DFT results

[r2SCAN] SrAu2In2 (Pnma, no. 62): mean Bader charge (Sr) = 1.46 e, mean Bader charge (Au) = -1.10 e, mean Bader charge (In) = 0.37 e
[r2SCAN] La3Rh6Bi5 (Pmmn, no. 59): mean Bader charge (La) = 1.52 e, mean Bader charge (Rh) = -0.68 e, mean Bader charge (Bi) = -0.10 e